Ca2MnSbO6 in P-1 by r2SCAN+U and HSE06 → static ε_r 15.9
anti-ReO3 cuprous nitride by HSE06 → calculated E_gap 0.93 eV [experiment: optical gap = 1.92 eV (anti-ReO3, UV-vis absorption)]
strontium lead tin oxide (SrPb2SnO) in P4/mmm by r2SCAN → min. optical phonon freq. at Γ (imag. as negative) -113.1 cm⁻¹
SnS2 in Fd-3m by HLE16 (remark: doubtful) → hole eff. mass (directional harmonic avg.) 1.323 mₑ
AlP(110)/CuGaSe2(110) heterojunction by r2SCAN+rVV10 with HSE06 band edges → ΔE_v (film relative to the substrate) -0.74 eV
intermetallic Sc3ZrRu2 in P4/mmm by r2SCAN → reflectivity at 450 nm 45 %, reflectivity at 550 nm 49 %, reflectivity at 633 nm 54 %, reflectivity at 650 nm 53 %
CeFeF6 in Fm-3m by HSE06 → largest sphere-integrated Fe moment magnitude 4.15 Bohr magnetons, largest sphere-integrated Ce moment magnitude 0.95 Bohr magnetons
B5P3AsSb in R3m by r2SCAN (remark: doubtful: the gap is so narrow that the bands may be inverted) → hole eff. mass (directional harmonic avg.) 0.291 mₑ
copper(II) molybdate in P-1 by r2SCAN → C44 26.7 GPa, C55 47.2 GPa, C66 24.4 GPa, C14 18.6 GPa, C15 -5.5 GPa, C16 3.6 GPa
Ni2AuAgPb4 in P2/m by HSE06 → compression modulus 73 GPa
intermetallic CuAu2Zn6 in Immm by r2SCAN → Fermi-level DOS including spin-orbit effects 0.29 per eV per atom
Ba2V(BO3)2 in C2/m by r2SCAN+U → Ba-projected mean phonon frequency 108 cm⁻¹, V-projected mean phonon frequency 243 cm⁻¹, B-projected mean phonon frequency 884 cm⁻¹, O-projected mean phonon frequency 453 cm⁻¹
rubidium iron sulfide (Rb3FeS3) in P21/c by r2SCAN+rVV10 → C44 9.2 GPa, C55 11.1 GPa, C66 9.0 GPa, C15 6.6 GPa, C25 0.1 GPa, C35 3.3 GPa
lithium thallium uranium selenide (LiTl2USe4) in P2/m by r2SCAN+rVV10 → electron effective mass m* 4.60 mₑ
platinum aluminum germanide (Pt5Al2Ge) in Pbam by r2SCAN → reflectivity at 450 nm 50 %, reflectivity at 550 nm 55 %, reflectivity at 633 nm 56 %, reflectivity at 650 nm 57 %
Fr2RbBiH2F4 in I4/mmm by HSE06 → calculated direct band gap 3.366 eV
WRu4Al3 in I4/mmm, -2.25% uniaxial strain along [100], other dimensions held by MACE-MPA-0 (machine-learned potential) (remark: without LO-TO splitting) → top zone-centre optical mode 346 cm⁻¹
Na2Tl3PuO6 in C2/m by r2SCAN+U → maximum local spin magnetic moment μ_spin within a sphere 1.26 Bohr magnetons
C14H12Cl2CuN4S2 in P21 by r2SCAN+rVV10 shifted to the HSE06 gap → calculated E_onset − E_g 0.38 eV, absorption threshold for vertical transitions at α = 10 μm⁻¹ 4.69 eV, direct contribution to the absorption coefficient at 589 nm 0.00 per μm, ideal solar cell efficiency for a 0.5 μm thick absorber with direct absorption only 3.9 %
KI(100)/Sr4As2O(001) heterojunction by r2SCAN+rVV10 with HSE06 band edges → ΔE_v (film relative to the substrate) -2.08 eV, ΔE_c (film relative to the substrate) 0.885 eV
MgRhCu4 in F-43m by r2SCAN → electric field gradient V_zz at Mg 0.00 ×10²¹ V/m², electric field gradient V_zz at Rh 0.00 ×10²¹ V/m², electric field gradient V_zz at Cu -1.62 ×10²¹ V/m², Cu-site field-gradient asymmetry parameter 0.00, Cu quadrupolar coupling magnitude 8.63 MHz, maximum copper nuclear quadrupole resonance (NQR) frequency 4.32 MHz
Mn5Ru6Si in Immm by r2SCAN → atomic volume 13.2 Å^3/atom
Ta3RhBe8 in P3m1 by r2SCAN → Bader partial charge averaged over Ta sites 0.16 e, Bader partial charge averaged over Rh sites -1.97 e, Bader partial charge averaged over Be sites 0.19 e
In7P2As2Sb3 in R3m by MACE-MPA-0 (machine-learned potential) → atomic volume 31.4 Å^3/atom
intermetallic ZrPd5Ga2 in I4/mmm by r2SCAN → product of resistivity and electron mean free path along the least favourable axis 29.5 ×10⁻¹⁶ Ω m²
C21H21ClSn in R3 by r2SCAN+rVV10 → energy offset between the first and second valence bands 0.00 eV
ruthenium aluminum silicide (Ru3AlSi2) in P4/mmm by r2SCAN → CIELAB lightness L* 65, a* coordinate in CIELAB color space -4, yellowness (b*) -7, C* (CIELAB color) 8
iridium sesquisulfide in Pbcn, substitutional Cl impurity at the S site, site 8d at 0.15 0.11 0.39, in the growth that favours it most by r2SCAN with HSE06 band edges (remark: further charges may be stable) → formation energy for E_F in the middle of the band gap 1.80 eV
Ba2Ca2BiPO in I4mm by r2SCAN+rVV10 and r2SCAN → mean energy of the longitudinal polar phonons 27 meV
Ni5(Se2O5)2(HSeO3)2Cl4 in C2/c by r2SCAN+U → density of states effective mass for electrons 2.7 mₑ, effective density of states in the conduction band at 300 K 1.1e+20 cm⁻³, ΔE to next CB (same spin) 0.00 eV, energy separation to the opposite-spin conduction band minimum 0.12 eV, effective hole mass 7.4 mₑ, m_dh* 4.8 mₑ
intermetallic Zr2Pd3Ag in P4mm by r2SCAN → average interband dielectric loss factor ε″ over the 800–2500 nm band 20
intermetallic FeCo4 in I4/m by r2SCAN → real part of the relative permittivity at 633 nm -2.1, imaginary part of the dielectric constant at a wavelength of 633 nm 12